{"compound": "RaWN3", "space_group": "C2/m", "method": "r2SCAN meta-GGA", "energy above the hull (EAH) [meV/atom]": 43, "cohesive energy [eV per atom]": 5.47, "calculated density [g/cm^3]": 8.54, "E_form (SOC) [eV per atom]": -0.695}
{"compound": "tetragonal Fr₂HgCl₄", "space_group": "I4/mmm", "method": "r2SCAN+rVV10", "energy above the hull (EAH) [meV/atom]": 0.0, "calculated density [g/cm^3]": 5.34, "E_form (SOC) [eV per atom]": -1.704}
{"compound": "VO(AsO4)", "space_group": "Pna21", "method": "r2SCAN meta-GGA", "energy above the hull (EAH) [meV/atom]": 66, "cohesive energy [eV per atom]": 4.91, "calculated density [g/cm^3]": 3.62}
{"compound": "rhombohedral Y₂PtS", "space_group": "R3̄m", "method": "r2SCAN meta-GGA", "energy above the hull (EAH) [meV/atom]": 83, "cohesive energy [eV per atom]": 5.94, "calculated density [g/cm^3]": 7.30, "E_form (SOC) [eV per atom]": -1.713}
{"compound": "orthorhombic LiTlNpSe₃", "space_group": "Cmcm", "method": "r2SCAN+rVV10", "energy above the hull (EAH) [meV/atom]": 16, "cohesive energy [eV per atom]": 4.12, "calculated density [g/cm^3]": 7.19}
{"compound": "orthorhombic RbTlS", "space_group": "Pnma", "method": "r2SCAN+rVV10", "energy above the hull (EAH) [meV/atom]": 0.0, "cohesive energy [eV per atom]": 2.97, "calculated density [g/cm^3]": 5.53, "E_form (SOC) [eV per atom]": -0.861}
{"compound": "monoclinic K₂Hg₃Ta₂S₈", "space_group": "C2", "method": "r2SCAN+rVV10", "energy above the hull (EAH) [meV/atom]": 72, "cohesive energy [eV per atom]": 3.90, "calculated density [g/cm^3]": 5.37, "E_form (SOC) [eV per atom]": -0.877}
{"compound": "monoclinic vanadium(III) oxyfluoride (VOF)", "space_group": "P2₁", "measured": "VOF (rutile, P42/mnm): density = 4.46 g/cm³ (directly observed density)", "method": "r2SCAN+U", "energy above the hull (EAH) [meV/atom]": 6, "calculated density [g/cm^3]": 4.33}